Computed values

We ran r2SCAN+U on La3CoO6 [Cmc21] and found that its La-projected mean phonon frequency is 137 cm^-1, its Co-projected mean phonon frequency is 250 cm^-1 and its O-projected mean phonon frequency is 356 cm^-1. When ZrO2 [Pnma, No. 62] is calculated with r2SCAN, the elastic constant C44 is 89.2 GPa, the elastic constant C55 is 54.1 GPa and the elastic constant C66 is 130 GPa. We ran PBEsol on the (100) surface of InGa2As2Sb [I-4m2, No. 119] (6.3 Å film) (remark: doubtful) and found that its vacuum work function is 4.66 eV. We ran HSE06 on PtCu2Ga [P4/mmm, No. 123] and found that its computed bandgap energy is 0.00 eV. We ran r2SCAN+rVV10 on C11H9BrN2O2 [P-1, No. 2] and found that its energy spacing of the two uppermost valence bands is 0.02 eV. We ran r2SCAN on PuCu2Si2 [I4/mmm, No. 139] and found that its plutonium 6d density of states at the Fermi energy per eV per plutonium atom is 0.21, its plutonium 5f density of states at the Fermi energy per eV per plutonium atom is 0.96, its copper 3d density of states at the Fermi energy per eV per copper atom is 0.060 and its silicon 3p density of states at the Fermi energy per eV per silicon atom is 0.14. We ran r2SCAN with HSE06 band edges on Ga vacancy in Zn3GaAlSe6 [R3] (in the growth that favours it most) and found that its defect formation energy at mid-gap is 1.70 eV. We ran PBEsol on Pt_V^{×} in Hf2V3Pt [R-3m, No. 166] (24-atom cell, from the pure elements) and found that its defect formation enthalpy ΔHf is -1.32 eV.